## orthorhombic InGa₂AlAs₄ (Pmm2, no. 25), under biaxial strain of +2.4% in the (100) plane
HSE06 results
longest center-to-vertex distance in the In coordination polyhedron: 2.649 Å
strain component in the direction normal to (100): -1.224 %